DFT results

[r²SCAN+rVV10 shifted to the HSE06 gap] Eu2SeI2 (space group R-3m): calculated optical absorption onset relative to Eg = 0.21 eV, absorption threshold for vertical transitions at α = 10 μm⁻¹ = 1.97 eV, direct optical absorption coefficient α at λ = 589 nm = 31 per μm, ideal PCE at 0.5 μm absorber thickness (direct transitions only) = 20.5 %
[r²SCAN+rVV10 shifted to the HSE06 gap] orthorhombic barium strontium cadmium antimonide BaSrCdSb₂ (space group No. 36): calculated optical absorption onset relative to Eg = 0.25 eV, absorption threshold for vertical transitions at α = 10 μm⁻¹ = 2.13 eV, direct optical absorption coefficient α at λ = 589 nm = 8.7 per μm, ideal PCE at 0.5 μm absorber thickness (direct transitions only) = 23.1 %